Calculated properties

We ran MACE-MPA-0 (machine-learned potential) on Ag2HgSiTe4 [#121] and found that its cell volume is 524.8 Å³ and its number of formula units Z is 2.
We ran DFT (r2SCAN) on ZrTa3Si4 [#47] and found that its conventional cell volume (8 atoms) is 129.9 Å³.
When CsMgCd [P-43m] is calculated with DFT (r2SCAN), the conventional cell volume (12 atoms) is 575.8 Å³ and the volume per atom is 47.98 Å³.
We ran DFT (r2SCAN) on Ba2LaPd4Sn3 [#115] and found that its cell volume V (Z = 1) is 258.3 Å³.
When MgZr2Ti [#123] is calculated with DFT (r2SCAN), the unit cell volume is 86.55 Å³, the number of atoms in the cell is 4 and the volume per atom is 21.64 Å³.
We ran hybrid DFT (HSE06) on Sc5Ni2Au3Sn3Bi2 [#44] and found that its conventional cell volume is 646.5 Å³ and its number of formula units Z is 2.
When Cs2HgCl4 (caesium tetrachloromercurate) [#4] is calculated with DFT (PBEsol), the unit cell volume (Z = 2) is 496.2 Å³.
We ran DFT (PBEsol) on Hf4Co2NiPt [#6] and found that its cell volume is 129.0 Å³ and its number of formula units Z is 1.